{"compound": "Sn0.879Zr0.121Se2", "space_group": "#164", "system": "random alloy", "method": "HSE06 hybrid DFT", "calculated band-gap energy [eV]": 1.1}
{"compound": "Na4MgTeO6", "space_group": "C2", "method": "r2SCAN meta-GGA", "EFG V_zz (Mg) [×10²¹ V/m²]": 0.83, "η_Q(Mg)": 0.18, "absolute value of the nuclear quadrupole coupling constant of magnesium [MHz]": 4.01, "highest nuclear quadrupole resonance frequency of magnesium [MHz]": 1.19, "EFG V_zz (Te) [×10²¹ V/m²]": -2.24, "η_Q(Te)": 0.13}
{"compound": "pseudo-hollandite TlCr5Se8", "method": "r2SCAN meta-GGA", "conduction-band density-of-states effective mass [m_e]": 1.7, "effective density of states for electrons at T = 300 K [cm^-3]": 5.6e+19, "energy of the next same-spin conduction band above the lowest conduction band [eV]": 0.04, "E_CBM(opposite spin) − E_CBM [eV]": 0.62, "hole effective mass m_p* [m_e]": 1.5, "hole DOS effective mass [m_e]": 1.7}
{"compound": "rhombohedral pyrochlore La3Zn2Sb3O14", "method": "r2SCAN meta-GGA", "bulk elastic modulus [GPa]": 166}
{"compound": "Ga2AsSe4", "space_group": "#126", "method": "r2SCAN+rVV10", "n(Ga 4s) per atom summed over filled states": 1.0, "mean energy of the filled gallium 4s states measured from the valence band edge [eV]": -7.05, "n(Ga 4p) per atom summed over filled states": 1.7, "n(As 4s) per atom summed over filled states": 1.9, "mean energy of the filled arsenic 4s states measured from the valence band edge [eV]": -9.89, "n(As 4p) per atom summed over filled states": 2.8}
{"compound": "C13H8ClNO4", "space_group": "#9", "method": "r2SCAN+rVV10", "conduction-band density-of-states effective mass [m_e]": 9.1, "effective density of states for electrons at T = 300 K [cm^-3]": 6.9e+20, "energy difference between the first and second conduction bands [eV]": 0.01, "hole effective mass m_p* [m_e]": 8.1, "hole DOS effective mass [m_e]": 8.5, "N_v at 300 K [cm^-3]": 6.2e+20}
{"compound": "KYTe2", "space_group": "#166", "system": "at 300 K", "method": "r2SCAN+rVV10", "κ_L [W/mK]": 3.6, "lattice contribution to thermal conductivity in the isotopically pure limit [W/mK]": 3.7, "lattice thermal conductivity at a grain size of 100 nm [W/mK]": 2.9, "lattice contribution to the thermal diffusivity [mm²/s]": 3.1, "isochoric heat capacity per unit volume [MJ/(m³ K)]": 1.16, "anharmonic phonon linewidth as a percentage of phonon frequency (weighted by heat capacity)": 1.3}
{"compound": "CuPS3", "space_group": "P42/mnm", "method": "TASK", "excess of the minimum direct energy gap over E_g (DFT, TASK functional) [eV]": 0.09}
{"compound": "InCu", "space_group": "#194", "method": "PET-OMAD-S (machine-learned potential)", "volume per atom [A^3/atom]": 18}
{"compound": "SrLa4Ag5", "space_group": "#123", "method": "r2SCAN meta-GGA", "Sr 4d PDOS at E_F (states/eV/Sr atom)": 0.62, "La 5d PDOS at E_F (states/eV/La atom)": 1.04, "La 4f PDOS at E_F (states/eV/La atom)": 0.12, "Ag 4d PDOS at E_F (states/eV/Ag atom)": 0.061}
{"compound": "ThSi2", "space_group": "#191", "method": "r2SCAN meta-GGA", "shortest Si–Si distance [Å]": 2.37, "shortest Th–Si bond length [Å]": 3.16}
{"compound": "LiZnAsO4", "space_group": "R3", "method": "r2SCAN meta-GGA", "elastic stiffness C11 [GPa]": 114, "elastic stiffness C12 [GPa]": 68.2, "elastic stiffness C13 [GPa]": 47.7, "elastic stiffness C33 [GPa]": 154, "elastic stiffness C44 [GPa]": 23.6, "elastic stiffness C14 [GPa]": 1.0}